{"formula": "orthorhombic Y4PSe3", "sg": "Cmmm", "xc": "r²SCAN", "bulk modulus [GPa]": 82}
{"formula": "monoclinic Cu2HgGeSeS3(010)", "sg": "Cm", "xc": "r²SCAN", "surface energy [J/m²]": 0.5}
{"formula": "triclinic Zn2Fe(PO4)2", "sg": "P-1", "xc": "r²SCAN+U", "bulk over shear modulus": 4.08, "longitudinal sound speed [km/s]": 6.34, "transverse sound speed [km/s]": 2.73, "mean sound speed [km/s]": 3.08, "Debye temperature [K]": 399, "minimum lattice thermal conductivity [W/(m K)]": 1.2}
{"formula": "hexagonal UAuGa", "sg": "P63/mmc", "xc": "r²SCAN", "states at the Fermi level per eV per atom of its element (U 6d)": 0.20, "states at the Fermi level per eV per atom of its element (U 5f)": 0.89, "states at the Fermi level per eV per atom of its element (Au 5d)": 0.075, "states at the Fermi level per eV per atom of its element (Ga 4s)": 0.021, "states at the Fermi level per eV per atom of its element (Ga 4p)": 0.16}
{"formula": "Ca3Ag2F8", "sg": "P2/m", "xc": "r²SCAN", "highest polar longitudinal frequency [cm-1]": 454}
{"formula": "orthorhombic SrAsF5", "sg": "Pbcm", "xc": "r²SCAN", "density [g/cm³]": 4.12, "energy above competing phases [meV/atom]": 28, "cohesive energy [eV/atom]": 4.38}
{"formula": "triclinic PdPtSn2S8", "sg": "P-1", "case": "ε_biax = +2.4% in the (100) plane", "xc": "PET-MAD-S 1.6+D3(BJ) (machine-learned potential)", "remark": "without LO-TO splitting", "top optical phonon [cm⁻¹]": 333}
{"formula": "β-silicon nitride", "sg": "P63/m", "case": "Mg_Si–O_i", "xc": "HSE06", "remark": "Mg_Si–O_i can rearrange into a lower defect", "net spin moment (charge -1) [μB]": 1, "net spin moment (charge -2) [μB]": 0}
{"formula": "a-Zr0.9Sr0.1O1.9 gate dielectric on single-layer MoTe2", "xc": "r²SCAN with hybrid band edges", "remark": "a learned potential made the glass; this method failed its lab check", "electron barrier [eV]": 1.732, "hole barrier [eV]": 2.469}
{"formula": "tetragonal Ca7PtTa16O48", "sg": "I4/mmm", "xc": "r²SCANh", "volume [Å³ per atom]": 13}
{"formula": "orthorhombic magnesium aluminate (MgAl2O4)", "sg": "Cmcm", "xc": "HSE06", "theoretical band gap [eV]": 7.1}
{"formula": "monoclinic Ca8Bi3Sb3", "sg": "C2", "xc": "r²SCAN+rVV10", "electrons per atom (filled shells, Bi 6s)": 1.8, "band centre from the Fermi level (filled shells, Bi 6s) [eV]": -10.01, "electrons per atom (filled shells, Bi 6p)": 4.7, "band centre from the Fermi level (filled shells, Bi 6p) [eV]": -1.32, "electrons per atom (filled shells, Sb 5s)": 1.8, "band centre from the Fermi level (filled shells, Sb 5s) [eV]": -8.33}